DFT results

trigonal CsRu(PO₄)₂ in P3̄, no. 147 by DFT-r2SCAN -> density 3.77 g/cm³, cohesive energy 5.04 eV/atom
Li4NiFeO6 in C2 by r2SCAN+U -> density 4.13 g/cm³
hexagonal Na₂Se in P6̄2m, no. 189 by DFT-r2SCAN -> density 2.92 g/cm³, energy above competing phases 36 meV/atom, cohesive energy 2.79 eV/atom [measured: Na2Se (C1, Fm-3m): density 2.625 g/cm³; Na2Se (Fm-3m): cohesive energy 2.72 eV per atom (heats of formation)]
hexagonal CsK₂ in P6₃/mmc, no. 194 by DFT-r2SCAN -> density 1.29 g/cm³, energy above competing phases 18 meV/atom, cohesive energy 0.78 eV/atom, states at Fermi level 0.93 per eV per atom
Sr4Bi2O in I4mm by r2SCAN+rVV10 -> density 5.96 g/cm³, energy above competing phases -72 meV/atom, cohesive energy 3.98 eV/atom
cubic Pa₂Rh₆B in Fm3̄m, no. 225 by DFT-r2SCAN -> density 13.11 g/cm³, energy above competing phases -117 meV/atom, cohesive energy 6.71 eV/atom, states at Fermi level 0.46 per eV per atom
zinc-blende ZnS in F-43m, -1% biaxial strain in the (001) plane by DFT-PBEsol -> density 4.258 g/cm³, mean distance to the nearest neighbour 2.311 Å, shortest distance from S to its first shell of neighbours 2.311 Å, longest distance from S to its first shell of neighbours 2.311 Å [measured: unstrained ZnS (zinc blende, F-43m): density 4.1 g/cm³ (average for mineral)]
tetradymite-type Sb₂Te₂Se by r2SCAN+rVV10 -> density 6.18 g/cm³, energy above competing phases -12 meV/atom, cohesive energy 2.86 eV/atom
Heusler Ru₂TiSn by DFT-r2SCAN -> density 10.02 g/cm³, cohesive energy 5.78 eV/atom
tetragonal NaVN₂ in P4/nmm, no. 129 by DFT-r2SCAN -> density 3.35 g/cm³, cohesive energy 4.74 eV/atom
orthorhombic GaAsO₄ in Cmmm, no. 65 by DFT-r2SCAN -> density 6.06 g/cm³, energy above competing phases 34 meV/atom, cohesive energy 4.46 eV/atom [measured: GaAsO4 (hexagonal, P3121): density 4.2 g/cm³ (calculated from X-ray cell)]
CsLaSe2 in R-3m by DFT-r2SCAN -> density 4.89 g/cm³, energy above competing phases -117 meV/atom, cohesive energy 4.51 eV/atom
trigonal CuAuSn₂ in P3̄m1, no. 164 by DFT-r2SCAN -> density 10.00 g/cm³, energy above competing phases -14 meV/atom, cohesive energy 3.54 eV/atom, states at Fermi level 0.32 per eV per atom
triclinic Co₂(SO₄)₂(OH)·H₂O in P1, no. 1 by r2SCAN+U -> density 3.35 g/cm³, energy above competing phases 35 meV/atom
monoclinic RbK₂Mo₃As₃ in P2₁/m, no. 11 by DFT-r2SCAN -> density 4.36 g/cm³, cohesive energy 3.47 eV/atom
monoclinic NaGe₂Cl₅ in C2, no. 5 by rev-vdW-DF2 -> density 2.80 g/cm³, energy above competing phases 9 meV/atom